First-principles data

Nb2VN3 [P-6m2]; RPBE; cell volume: 62.48 Å³; number of formula units Z: 1
CaCr2F8 [I422]; PBE+U; cell volume (Z = 2): 286.9 Å³
LiYPd2 [Fm-3m]; PBE; cell volume: 295.4 Å³; number of atoms in the cell: 16; volume per atom: 18.46 Å³
LiSr2Pt3 [R-3m]; rev-vdW-DF2; cell volume (hexagonal axes, Z = 3): 356.0 Å³; volume per atom: 19.78 Å³
3R-WS2 [R3m]; rev-vdW-DF2; cell volume (hexagonal axes): 161.6 Å³; number of formula units Z: 3; volume per atom: 17.96 Å³
Ir6ZnGa4Al [P4mm]; r2SCAN; cell volume (12 atoms): 164.4 Å³
Sr2RuZnO6 [I4/m]; PBEsol; cell volume (Z = 2): 241.0 Å³
VWO5 [Pnma]; r2SCAN+U; cell volume (28 atoms): 416.9 Å³; volume per atom: 14.89 Å³
Co3NbN4 [P-43m]; r2SCAN; cell volume: 89.28 Å³; number of atoms in the cell: 8
InGa2PSb2 [I-4m2]; PET-OMat-S (machine-learned potential); cell volume (12 atoms): 345.0 Å³; volume per atom: 28.75 Å³
CdMg4ZnO6 [P1]; MACE-MPA-0 (machine-learned potential); cell volume (Z = 1): 154.2 Å³; volume per atom: 12.85 Å³
RhZr2Te6 [P-3m1]; r2SCAN; cell volume (18 atoms): 533.9 Å³